{"formula": "cubic LaYPd4", "sg": "F-43m, #216", "xc": "r2SCAN meta-GGA", "ε_2^inter(3 eV)": 16, "ε_2^inter(5 eV)": 9.1}
{"formula": "Th3CoSi2", "sg": "Pnma", "xc": "PBEsol+DMFT at 600 K with a fixed double counting", "magnetic-ion character at the poorer band edge in DMFT, set to 0 if gapless or if a wide band determines the gap [%]": 0.00}
{"formula": "beta-La2WO6", "case": "V(O), site 4a at 0.17 0.3 0.25", "xc": "DD-RSH-CAM", "remark": "further charges may be stable", "charge-state transition level (1+/2+) referenced to the VBM [eV]": 4.44, "charge-state transition level (1+/2+) under the CBM [eV]": 1.36, "charge-state transition level (0/1+) referenced to the VBM [eV]": 4.91, "charge-state transition level (0/1+) under the CBM [eV]": 0.88}
{"formula": "La4In5Ge2", "sg": "P2/m", "xc": "r2SCAN meta-GGA", "Re ε_r at 633 nm wavelength": -1.2, "ε″(633 nm)": 19}
{"formula": "monoclinic Sc4GeAs2Se", "sg": "P2/m, #10", "case": "(001)-oriented surface, top layer half a layer of AsSe, then 2 Sc", "xc": "r2SCAN meta-GGA", "surface energy per unit area [J m-2]": 1.46}
{"formula": "orthorhombic WRuRhPt", "sg": "Pmmm, #47", "case": "on the lattice of NbRuRhPt", "xc": "r2SCAN meta-GGA", "mean density of states in a window of roughly ±0.2 eV centred on E_F [states/eV per atom]": 0.781, "average v_F [10⁵ m/s]": 3.731}
{"formula": "WMoSe3S", "sg": "P3m1", "xc": "r2SCAN+rVV10", "bulk-to-shear modulus ratio": 1.40, "speed of sound (longitudinal) [km/s]": 3.70, "sound velocity v_T (shear mode) [km/s]": 2.24, "average sound speed v_avg [km/s]": 2.47, "Debye temperature θ_D [K]": 271, "glass limit of κ_lat [W m⁻¹ K⁻¹]": 0.62}
{"formula": "orthorhombic Ag2HgSiTe2Se2", "sg": "Fmm2, #42", "case": "no spin", "xc": "r2SCANh", "formation enthalpy [eV atom⁻¹]": -0.26}
{"formula": "rhombohedral Zr6RhGa", "sg": "R-3, #148", "xc": "r2SCAN meta-GGA", "σ_abs/V for a small spherical nanoparticle in water at λ = 400–700 nm [μm²/μm³]": 14, "σ_abs/V for a small spherical nanoparticle in water at λ = 700–1350 nm [μm²/μm³]": 3.5}
{"formula": "Ge2As2Te5(0001) [P-3m1] with a SrZn2As2(0001) [P-3m1] overlayer", "xc": "r2SCAN+rVV10", "work of separation per unit area [J m-2]": 0.555, "smallest cross-interface atomic separation [angstrom]": 2.79, "interface dipole [eV]": 0.251}
{"formula": "rhombohedral Ba3Cr2O6", "sg": "R-3c, #167", "xc": "r2SCAN+U", "average Bader volume of Ba [Å³]": 22.2, "average Bader volume of Cr [Å³]": 8.4, "average Bader volume of O [Å³]": 13.2}
{"formula": "RbPt2Se3", "sg": "R-3m", "case": "holes", "xc": "r2SCAN + spin-orbit coupling", "remark": "The undoped crystal's own electrons and holes change the coefficient by 10 μV/K or more up to 10¹⁹ per cm³ at 900 K, and the second set's often at heavier doping and lower temperature too. Those values, of which some even have their sign reversed, hang on the gap, and on giving electrons and holes the same relaxation time. r2SCAN usually makes a gap too narrow. HSE06 gives these bands a gap of 1.53 eV", "largest ratio of power factor to scattering time at 300 K [×10¹⁰ W/(m K² s)]": 12, "largest ratio of power factor to scattering time at 600 K [×10¹⁰ W/(m K² s)]": 20, "largest ratio of power factor to scattering time at 900 K [×10¹⁰ W/(m K² s)]": 26}
{"formula": "orthorhombic CuInZrSe2S", "sg": "Cmcm, #63", "xc": "r2SCAN shifted to the HSE06 gap", "calculated excess of the optical onset over the energy gap [eV]": 0.26, "E_onset (direct absorption, α = 10/μm) [eV]": 1.39, "589 nm absorption coefficient due to k-conserving transitions [per μm]": 13, "limiting efficiency of a 0.5-micrometre-thick solar cell based on the direct absorption spectrum [%]": 22.8}
{"formula": "orthorhombic Na2AgMnBr5", "sg": "Cmc21, #36", "xc": "r2SCAN+U+rVV10", "zz component of the Ag electric-field-gradient tensor in its principal axis system [×10²¹ V/m²]": 3.01, "asymmetry parameter of the electric field gradient at Ag": 0.92, "zz component of the Mn electric-field-gradient tensor in its principal axis system [×10²¹ V/m²]": 2.20, "asymmetry parameter of the electric field gradient at Mn": 0.19, "abs(C_Q) for Mn [MHz]": 17.5, "frequency of the uppermost Mn NQR line [MHz]": 5.22}
{"formula": "monoclinic Ag3MoCl7", "sg": "Cm, #8", "xc": "r2SCAN+U+rVV10", "fully spin-polarised energy range at the top of the valence band [eV]": 0.13, "width of the fully spin-polarized energy window above the CBM [eV]": 2.02}
{"formula": "triclinic Cr12BP3", "sg": "P1, #1", "xc": "r2SCAN meta-GGA", "ω_p [eV]": 0.80, "Fermi velocity v_F (rms) [×10⁵ m/s]": 0.98, "λ × ρ_0 [×10⁻¹⁶ Ω m²]": 80.2, "minimum plasma frequency [eV]": 0.67, "highest plasma frequency ω_p in any direction [eV]": 0.91, "product of resistivity and electron mean free path along the most favourable axis [×10⁻¹⁶ Ω m²]": 64.5}
{"formula": "C14H8F6N2", "sg": "P21/c", "xc": "r2SCAN+rVV10", "m_e* [m_e]": 19.00}
{"formula": "tetragonal Li2BaSiS4", "sg": "I-42m, #121", "xc": "r2SCAN meta-GGA", "VB1–VB2 splitting [eV]": 0.31}
{"formula": "trigonal KAgCeBr6", "sg": "P-31c, #163", "xc": "r2SCAN+rVV10 shifted to the HSE06 gap", "ordinary refractive index at 589 nm": 2.62, "refractive index at 589 nm for light polarized along c": 2.16}
{"formula": "ThCo2", "sg": "Cmmm", "xc": "r2SCAN meta-GGA", "density [g cm⁻³]": 10.42, "cohesive energy [eV atom⁻¹]": 5.21, "N(E_F) [per eV per atom]": 0.735}
{"formula": "Ba3SrMg4F16", "sg": "Cm", "xc": "r2SCAN meta-GGA", "remark": "signs depend on the cell's orientation", "r31^el [pm/V]": -0.01, "r13^el [pm/V]": 0.00, "r23^el [pm/V]": -0.01, "r62^el [pm/V]": 0.06, "r33^el [pm/V]": 0.03, "r11^el [pm/V]": -0.02}
{"formula": "zinc blende CdSe", "case": "+1.5% uniaxial strain along [110]", "xc": "N12", "softest optical mode frequency at q = 0 (negative if unstable) [cm-1]": 158.8}
{"formula": "tetragonal RuPtAl2", "sg": "P4/mmm, #123", "xc": "WC", "mean density of states in a window of roughly ±0.4 eV centred on E_F [states/eV per atom]": 0.199}
{"formula": "rhombohedral TbAlH6", "sg": "R-3, #148", "xc": "HSE06 hybrid DFT", "remark": "4f levels left out", "calculated direct band gap [eV]": 3.93}
{"formula": "monoclinic Sb2Se", "sg": "C2/m, #12", "xc": "r2SCAN+rVV10", "σ_abs/V for a small spherical nanoparticle in water at λ = 400–700 nm [μm²/μm³]": 9.0, "σ_abs/V for a small spherical nanoparticle in water at λ = 700–1350 nm [μm²/μm³]": 3.5}
{"formula": "Ti4Rh4Sb3As", "sg": "P-43m", "xc": "HSE06 hybrid DFT", "unit-cell parameter a [angstrom]": 6.011, "density [g cm⁻³]": 7.976, "average distance from each atom to its closest neighbor [angstrom]": 2.586}
{"formula": "tetragonal Zr2CrNiIr2Al2", "sg": "P-4m2, #115", "xc": "r2SCAN meta-GGA", "electronic density of states at the Fermi level N(E_F) [per eV per atom]": 0.20}
{"formula": "Gd2S3-type Y2O3", "sg": "Pnma, #62", "case": "mobile holes (h⁺)", "xc": "HSE06 + spin-orbit coupling", "largest ratio of power factor to scattering time at 300 K [×10¹⁰ W/(m K² s)]": 23, "largest ratio of power factor to scattering time at 600 K [×10¹⁰ W/(m K² s)]": 33, "largest ratio of power factor to scattering time at 900 K [×10¹⁰ W/(m K² s)]": 37}
{"formula": "orthorhombic Ni6PtCu5", "sg": "Immm, #71", "xc": "r2SCAN meta-GGA", "Ni-site μ_spin magnitude (incl. SOC) [μB]": 0.50, "Pt-site μ_spin magnitude (incl. SOC) [μB]": 0.24, "total spin magnetic moment with spin-orbit coupling [μB per formula unit]": 3.11}
{"formula": "tetragonal Hf3Re2Zn", "sg": "P4/mmm, #123", "xc": "r2SCAN meta-GGA", "ε_2^inter(3 eV)": 25, "ε_2^inter(5 eV)": 14}
{"formula": "rhombohedral AlSiTe", "sg": "R-3m, #166", "xc": "HSE06 hybrid DFT", "calculated band-gap energy [eV]": 1.66}
{"formula": "monoclinic La6InSb2Te3", "sg": "C2/m, #12", "case": "antimony-121 Mössbauer spectra", "xc": "r2SCAN+rVV10", "Sb isomer shift δ (vs. InSb) [mm/s]": 1.17, "eQV_zz(Sb) [mm/s]": -0.86, "zz component of the Sb electric-field-gradient tensor in its principal axis system [×10²¹ V/m²]": 1.96, "asymmetry parameter of the electric field gradient at Sb": 0.06}